| compound | space group | method | result |
|---|---|---|---|
| SrMgSn | P63mc | r²SCAN | resistivity × MFP, worst axis 295 ×10⁻¹⁶ Ω m² |
| AsCu2Sb | Amm2 | r²SCAN | resistivity × MFP, worst axis 40.5 ×10⁻¹⁶ Ω m² |
| CaNi4Zn8 | I4/mmm | r²SCAN | resistivity × MFP, worst axis 17.6 ×10⁻¹⁶ Ω m² |
| BiLa4SiTe2 | P2/m | r²SCAN+rVV10 | resistivity × MFP, worst axis 34.7 ×10⁻¹⁶ Ω m² |
| Ta4Nb3Pt | P4/mmm | r²SCAN | resistivity × MFP, worst axis 8.79 ×10⁻¹⁶ Ω m² |
| Mo2NbW | P4/mmm | r²SCAN | resistivity × MFP, worst axis 8.56 ×10⁻¹⁶ Ω m² |
| Ga3Mg4Pt2 | C2/m | r²SCAN | resistivity × MFP, worst axis 26.5 ×10⁻¹⁶ Ω m² |
| NbTe3 | Cmcm | r²SCAN+rVV10 | resistivity × MFP, worst axis 112 ×10⁻¹⁶ Ω m² |
| RuSi2Y | Pnma | r²SCAN | resistivity × MFP, worst axis 47.2 ×10⁻¹⁶ Ω m² |
| Ba2In7Si | P-4m2 | r²SCAN | resistivity × MFP, worst axis 124 ×10⁻¹⁶ Ω m² |
| AgMg4Sr5 | P4/mmm | r²SCAN | resistivity × MFP, worst axis 18.2 ×10⁻¹⁶ Ω m² |
| As4HfNi3PdTiZr | Pm | r²SCAN | resistivity × MFP, worst axis 243 ×10⁻¹⁶ Ω m² |
| CuMg4Pt | I422 | r²SCAN | resistivity × MFP, worst axis 17.0 ×10⁻¹⁶ Ω m² |
| B3Pd7 | P6_3mc | r²SCAN | resistivity × MFP, worst axis 27.5 ×10⁻¹⁶ Ω m² |
| Co2GeLa2 | C2/c | r²SCAN | resistivity × MFP, worst axis 47.4 ×10⁻¹⁶ Ω m² |
| Au6Ca2Zn3 | R-3c | r²SCAN | resistivity × MFP, worst axis 19.5 ×10⁻¹⁶ Ω m² |
| Y4Al2S | C2/m | r²SCAN | resistivity × MFP, worst axis 97.2 ×10⁻¹⁶ Ω m² |
| GeMnTa | Pnma | r²SCAN | resistivity × MFP, worst axis 33.6 ×10⁻¹⁶ Ω m²; spin polarization of the current -22 % |
| Co4Pd3 | I4/mmm | r²SCAN | resistivity × MFP, worst axis 12.7 ×10⁻¹⁶ Ω m²; spin polarization of the current 39 % |
| B6Ta3Ti2 | Cmmm | r²SCAN | resistivity × MFP, worst axis 29.6 ×10⁻¹⁶ Ω m² |
| AlCu2La | R-3m | r²SCAN | resistivity × MFP, worst axis 17.1 ×10⁻¹⁶ Ω m² |
| Ta3Mn8Ga | P3m1 | r²SCAN | resistivity × MFP, worst axis 52.4 ×10⁻¹⁶ Ω m² |
| V-phase Ni4Si7Ti4 | - | r²SCAN | resistivity × MFP, worst axis 28.8 ×10⁻¹⁶ Ω m² |
| In2Mg8Ni | Immm | r²SCAN | resistivity × MFP, worst axis 15.3 ×10⁻¹⁶ Ω m² |
| Au2Ge2LaMg2 | R-3m | r²SCAN | resistivity × MFP, worst axis 27.2 ×10⁻¹⁶ Ω m² |
| CrGeTi | Pnma | r²SCAN | resistivity × MFP, worst axis 98.5 ×10⁻¹⁶ Ω m² |
| CoHfNiPt | Pmmm | r²SCAN | resistivity × MFP, worst axis 33.6 ×10⁻¹⁶ Ω m²; spin polarization of the current -20 % |
| RuSn2 | I4/mcm | r²SCAN | resistivity × MFP, worst axis 13.7 ×10⁻¹⁶ Ω m² |
| SSe4Y5 | I4/mmm | r²SCAN | resistivity × MFP, worst axis 27.7 ×10⁻¹⁶ Ω m² |
| Al2Ba3In2 | C2/m | r²SCAN | resistivity × MFP, worst axis 149 ×10⁻¹⁶ Ω m² |
| Au4IrY5 | P4/mmm | r²SCAN | resistivity × MFP, worst axis 19.3 ×10⁻¹⁶ Ω m² |
| Ba5SrIn3 | P63/mcm | r²SCAN | resistivity × MFP, worst axis 34.7 ×10⁻¹⁶ Ω m² |